Computed values

Task: estimate the r2SCAN with HSE06's shift result for amorphous Sb38Ge29Se33 (remark: a learned potential made the glass).
Answer: optical constant n at 1550 nm 4.534

Task: estimate the r2SCAN with HSE06's shift result for a-As<sub>45</sub>Ge<sub>19</sub>Se<sub>36</sub> (remark: a learned potential made the glass).
Answer: optical constant n at 1550 nm 3.115

Q: What does r2SCAN with HSE06's shift give for a-Ge<sub>13</sub>Se<sub>57</sub>S<sub>30</sub> (remark: a learned potential made the glass)?
A: The optical constant n at 1550 nm is 2.360.

Task: estimate the r2SCAN with HSE06's shift result for a-Ge<sub>27</sub>Sb<sub>19</sub>Se<sub>54</sub> (remark: a learned potential made the glass).
Answer: optical constant n at 1550 nm 3.403

Q: What does r2SCAN with HSE06's shift give for a-Ge<sub>14</sub>Si<sub>14</sub>As<sub>8</sub>Te<sub>64</sub> (remark: a learned potential made the glass)?
A: The optical constant n at 1550 nm is 3.754.

Q: What does r2SCAN with HSE06's shift give for a-Ge<sub>25</sub>As<sub>5</sub>Se<sub>47</sub>Te<sub>23</sub> (remark: a learned potential made the glass)?
A: The optical constant n at 1550 nm is 3.123.

Q: What does r2SCAN with HSE06's shift give for amorphous Ge28Sb5Se43Te24 (remark: a learned potential made the glass)?
A: The optical constant n at 1550 nm is 3.090.

Q: What does r2SCAN with HSE06's shift give for a-Ge<sub>30</sub>Sb<sub>16</sub>As<sub>8</sub>Te<sub>46</sub> (remark: a learned potential made the glass)?
A: The optical constant n at 1550 nm is 4.794.

Q: What does r2SCAN with HSE06's shift give for a-Ge<sub>17</sub>In<sub>17</sub>Ga<sub>14</sub>Te<sub>52</sub> (remark: a learned potential made the glass)?
A: The optical constant n at 1550 nm is 4.151.

Q: What does r2SCAN with HSE06's shift give for a-As<sub>20</sub>Ge<sub>10</sub>Te<sub>48</sub>S<sub>22</sub> (remark: a learned potential made the glass)?
A: The optical constant n at 1550 nm is 3.727.

Q: What does r2SCAN with HSE06's shift give for a-Ge<sub>35</sub>Te<sub>36</sub>Se<sub>29</sub> (remark: a learned potential made the glass)?
A: The optical constant n at 1550 nm is 3.490.

Task: estimate the r2SCAN with HSE06's shift result for amorphous Sb23Ge15S62 (remark: a learned potential made the glass).
Answer: optical constant n at 1550 nm 2.473

Task: estimate the r2SCAN with HSE06's shift result for a-Ga<sub>28</sub>Ge<sub>14</sub>Te<sub>58</sub> (remark: a learned potential made the glass).
Answer: optical constant n at 1550 nm 3.580

Q: What does r2SCAN with HSE06's shift give for amorphous As33Sb26Se41 (remark: a learned potential made the glass)?
A: The optical constant n at 1550 nm is 3.670.

Task: estimate the r2SCAN with HSE06's shift result for a-Sb<sub>33</sub>Ge<sub>27</sub>Te<sub>40</sub> (remark: a learned potential made the glass).
Answer: optical constant n at 1550 nm 5.259

Task: estimate the r2SCAN with HSE06's shift result for amorphous Si32Te68 (remark: a learned potential made the glass).
Answer: optical constant n at 1550 nm 2.977

Task: estimate the r2SCAN with HSE06's shift result for amorphous Si21Te74Se5 (remark: a learned potential made the glass).
Answer: optical constant n at 1550 nm 3.443

Q: What does r2SCAN with HSE06's shift give for a-Sb<sub>42</sub>Se<sub>58</sub> (remark: a learned potential made the glass)?
A: The optical constant n at 1550 nm is 3.423.

Task: estimate the r2SCAN with HSE06's shift result for amorphous Ge23Sb22Sn8Se47 (remark: a learned potential made the glass).
Answer: optical constant n at 1550 nm 4.018